First-principles data

Compound  Symmetry  Theory  Remark  Result
TaAl2C2  P63/mmc  DFT (PBEsol)  -  conventional cell volume 122.2 Å³; number of atoms in the cell 10; volume per atom 12.22 Å³
BaAg2SnSe4  I-4, tetragonal  DFT (PBEsol)  -  unit cell volume 424.0 Å³; number of formula units Z 2
TaNb2C3  I4/mmm  MACE-MPA-0 (machine-learned potential)  -  cell volume V 136.3 Å³; number of formula units Z 2
CoAu3  I4/mmm, tetragonal  DFT-LDA  not the ground state  unit cell volume 120.9 Å³; number of formula units Z 2
Ne  Fm-3m, cubic  rVV10  doubtful: two programs disagree under rVV10  unit cell volume 72.44 Å³; number of atoms in the cell 4; volume per atom 18.11 Å³
NaSmTe2  R-3m, rhombohedral  r2SCAN meta-GGA  -  conventional cell volume (hexagonal axes) 393.5 Å³; number of formula units Z 3
TlNbOI4  C2, monoclinic  r2SCAN+rVV10  -  cell volume 451.9 Å³; number of formula units Z 2
LiPdTl2  Fm-3m  r2SCAN meta-GGA  -  unit-cell volume (Z = 4) 311.2 Å³; volume per atom 19.45 Å³